DFT results

| Formula | Space group | System | Functional | Remark | S (900 K, doping 1e+18 cm⁻³) [μV/K] | S (900 K, doping 1e+19 cm⁻³) [μV/K] | S (900 K, doping 1e+20 cm⁻³) [μV/K] | S (900 K, doping 1e+21 cm⁻³) [μV/K] |
|---|---|---|---|---|---|---|---|---|
| Al2SnO4 | Ama2 | holes | HSE06 with spin–orbit coupling | - | 821 | 623 | 424 | 227 |
| Nb3 Sb2 Te5 | #217 | holes | r2SCAN with spin–orbit coupling | The undoped crystal's own electrons and holes change the coefficient by 10 μV/K or more up to 10¹⁹ per cm³ at 900 K, and the second set's often at heavier doping and lower temperature too. Those values hang on the gap, and on giving electrons and holes the same relaxation time. r2SCAN usually makes a gap too narrow. HSE06 gives these bands a gap of 1.17 eV | 305 | 537 | 357 | 162 |
| Na₂Mg(SO₃)₂·2H₂O | #2 | holes | HSE06 with spin–orbit coupling | The holes are so heavy that they may hop rather than move in bands, which the calculation assumes | 861 | 663 | 464 | 267 |
| Ga7S10 | R32 | electrons | HSE06 with spin–orbit coupling | - | -707 | -509 | -311 | -120 |
| Ca3SnTe4 | P4/mmm | electrons | r2SCAN with spin–orbit coupling | The undoped crystal's own electrons and holes change the coefficient by 10 μV/K or more up to 10¹⁸ per cm³ at 900 K, and the second set's often at heavier doping and lower temperature too. Those values hang on the gap, and on giving electrons and holes the same relaxation time. r2SCAN usually makes a gap too narrow. HSE06 gives these bands a gap of 0.86 eV | -275 | -378 | -210 | -71 |
| Li4Sr3Ge2N6 | C2/m | electrons | HSE06 with spin–orbit coupling | - | -621 | -425 | -248 | -99 |
| Cu1 S1 Se2 Sn1 Y1 | #63 | electrons | HSE06 with spin–orbit coupling | - | -747 | -549 | -351 | -158 |
| GeS | P4/nmm | holes | r2SCAN with spin–orbit coupling | The undoped crystal's own electrons and holes change the coefficient by 10 μV/K or more up to 10¹⁸ per cm³ at 900 K, and the second set's often at heavier doping and lower temperature too. Those values hang on the gap, and on giving electrons and holes the same relaxation time. r2SCAN usually makes a gap too narrow. HSE06 gives these bands a gap of 1.13 eV | 430 | 442 | 263 | 114 |
| Ca1 O3 Sr2 | #164 | holes | r2SCAN with spin–orbit coupling | - | 861 | 662 | 465 | 271 |
| ordered SiSe₁.₅S₀.₅ | #8 | electrons | HSE06 with spin–orbit coupling | - | -631 | -433 | -242 | -95 |
| Bi2O2(SO3) | P1 | electrons | r2SCAN with spin–orbit coupling | - | -643 | -445 | -256 | -108 |
| bismuth orthotantalate (BiTaO₄) | #88 | electrons | r2SCAN with spin–orbit coupling | - | -852 | -653 | -455 | -256 |
| Ag1 Ca1 O9 P3 | #2 | holes | HSE06 with spin–orbit coupling | The holes are so heavy that they may hop rather than move in bands, which the calculation assumes | 770 | 572 | 373 | 170 |
| Ba2 F6 O1 Sn1 | #9 | electrons | r2SCAN with spin–orbit coupling | - | -595 | -397 | -208 | -71 |
| BaPtO2 | Cmcm | electrons | r2SCAN with spin–orbit coupling | The undoped crystal's own electrons and holes change the coefficient by 10 μV/K or more up to 10¹⁸ per cm³ at 900 K, and the second set's often at heavier doping and lower temperature too. Those values hang on the gap, and on giving electrons and holes the same relaxation time. r2SCAN usually makes a gap too narrow. HSE06 gives these bands a gap of 1.85 eV | -494 | -402 | -219 | -115 |
| ordered Mg₀.₅Cd₀.₂₅Zn₀.₂₅O | #121 | holes | HSE06 with spin–orbit coupling | - | 842 | 643 | 446 | 254 |